formula	symmetry	functional	highest phonon at Γ with LO-TO splitting [cm⁻¹]
2H-tungsten diselenide	-	HSE06+D3	329
pyrochlore La2Hf2O7	Fd-3m	r2SCAN0	777